Simulation summary

r2SCAN meta-GGA run on Cs2Ba(O2)2 in #122 finished: dNN(O–O) = 1.50 angstrom, NN Ba–O separation = 2.68 angstrom, NN Cs–O separation = 2.91 angstrom
a dielectric-dependent hybrid+SOC run on β-AlGaO3/β-Al1.25In0.25Ga0.5O3 heterojunction on β-Al1.25In0.25Ga0.5O3(010) (remark: this method failed a lab check: barrier for holes) finished: valence-band edge of the first layer above that of the second layer = 0.117 eV
r2SCAN+rVV10 run on Rb3Ba2NpTe6 in #12 finished: energy above the convex hull = 77 meV per atom, E_coh = 3.69 eV/atom, density = 4.99 g/cc, formation energy with SOC = -1.455 eV/atom
r2SCAN meta-GGA run on Zr3Co8Ga in #160 finished: volume = 13.5 Å3/atom
DFT-LDA run on TiPdAl in #194 finished: volume = 14.6 Å3/atom
DFT-LDA run on Fe6CSi2 in #189, ferromagnetically ordered finished: DOS near EF (about ±0.2 eV) = 0.876 states/eV per atom, spin polarisation in the vicinity of the Fermi level = -56.43 %, maximum atom-resolved spin moment = 2.027 μ_B
r2SCAN meta-GGA run on LiAgIn2Te4 in #121 finished: density = 5.30 g/cc, formation energy with respect to competing phases = 8 meV per atom, E_coh = 2.86 eV/atom
r2SCAN meta-GGA run on TcSi in #198 finished: plasma frequency ωp = 3.22 eV, rms Fermi velocity ⟨v_F²⟩^(1/2) = 2.82 ×10⁵ m/s, product of electrical resistivity ρ and carrier mean free path λ = 14.3 ×10⁻¹⁶ Ω m²